Crystal, Symmetry, Theory, Remark, Result
Sr2MgAlN3, P21, r2SCAN, -, unit cell volume 208.2 Å³; number of atoms in the cell 14
RuMo, Pm-3m, PBE, -, unit cell volume 30.14 Å³; number of formula units Z 1; volume per atom 15.07 Å³
CuTiSn, P63mc, r2SCAN-L, -, unit cell volume (6 atoms) 102.0 Å³
barium digermanide, P-3m1, GAM, -, unit cell volume 92.00 Å³; number of atoms in the cell 3
CuNiTe3, Cmc21, r2SCAN, -, conventional cell volume 445.2 Å³; number of formula units Z 4
Cd2Nb2S7, C2/m, MS1, -, volume of the unit cell (22 atoms) 602.8 Å³
ZrSeS, Imma, GFN1-xTB (tight binding), -, unit cell volume (24 atoms) 606.8 Å³
K2LiYH6, Fm-3m, r2SCAN, -, cell volume (40 atoms) 622.4 Å³
ZrSnSe4, P2/c, r2SCAN+D3(BJ), -, cell volume (Z = 2) 316.4 Å³
ZrTi2Si6, C222, PET-MAD-S 1.6 (machine-learned potential), -, cell volume V (18 atoms) 267.6 Å³; volume per atom 14.86 Å³
NbSeS4, C2/c, rVV10, -, unit cell volume 558.5 Å³; number of formula units Z 4
CsY3S4, R-3m, r2SCAN, -, unit cell volume (hexagonal axes) 596.4 Å³; number of formula units Z 3
Sr2TiNbO6, P4/mmm, PBEsol, -, unit-cell volume (10 atoms) 124.2 Å³; volume per atom 12.42 Å³
HfSn3O8, Pmmm, PBE, -, conventional cell volume (Z = 1) 135.1 Å³; volume per atom 11.26 Å³
ordered W0.75Mo0.25, P4/nmm, EAM (force field), -, conventional cell volume (8 atoms) 126.7 Å³
TlTm3V4O16, P-4m2, r2SCAN, -, volume of the conventional unit cell (24 atoms) 308.6 Å³; volume per atom 12.86 Å³
ordered Ga0.5In1.5NSb, Pm, MACE-MPA-0 (machine-learned potential), doubtful: it relaxed to a cell whose proportions differ from the given one's by over 8%, volume of the unit cell 190.2 Å³; number of atoms in the cell 8; volume per atom 23.78 Å³
Ga, I-43d, LDA, -, volume of the conventional unit cell (12 atoms) 207.8 Å³; volume per atom 17.32 Å³
Sr6HfO8, Fm-3m, LDA, -, cell volume V 992.4 Å³; number of atoms in the cell 60
ordered Zn0.25Cd0.75S0.25Se0.5Te0.25, Cm, HSE03, -, unit-cell volume (16 atoms) 447.9 Å³; volume per atom 28.00 Å³
In2NAs, P3m1, PBE, -, volume of the conventional unit cell 89.08 Å³; number of formula units Z 1
CsRb2BiF6, R3, rMS-RPBEl, -, unit cell volume (hexagonal axes) 773.5 Å³; number of formula units Z 3
ordered KTa0.5Nb0.5O3, P4/mmm, r2SCAN, -, conventional cell volume 127.3 Å³; number of atoms in the cell 10; volume per atom 12.73 Å³
Ba2TaO5, P21, r2SCAN, -, volume of the conventional unit cell (Z = 10) 1283 Å³
KRhF6, R-3, r2SCAN, -, "cell volume V (hexagonal axes, 24 atoms) 344.2 Å³"
NiSc2SnO6, P-6m2, PBEsol, -, cell volume 116.9 Å³; number of atoms in the cell 10
CaFeCoP2, I-4m2, HSE12s, -, volume of the unit cell (Z = 2) 134.3 Å³
Cd2Al2Te4Se, P-3m1, r2SCAN+D3(BJ), -, unit cell volume 265.5 Å³; number of formula units Z 1; volume per atom 29.50 Å³
potassium cyanide, Imm2, r2SCAN+rVV10, -, cell volume 132.0 Å³; number of atoms in the cell 6; volume per atom 22.00 Å³
Ir2PbGa2, P63/mmc, vdW-DF3-opt1, -, cell volume 186.1 Å³; number of atoms in the cell 10; volume per atom 18.61 Å³
La2PdAl6, P-3m1, PBEsol, -, unit-cell volume 181.7 Å³; number of atoms in the cell 9
body-centered cubic vanadium, -, vdW-DF3-opt2, -, unit-cell volume (2 atoms) 26.21 Å³; volume per atom 13.11 Å³